Ca3NF3 (Pm-3m)
functional: GGA-PBEsol
cell volume V: 107.5 Å³
number of atoms in the cell: 7